Task: estimate the r²SCAN result for Au$_{3}$Zr (space group Pmmn, no. 59).
Answer: longest Au–neighbour distance in the first coordination sphere 3.112 Å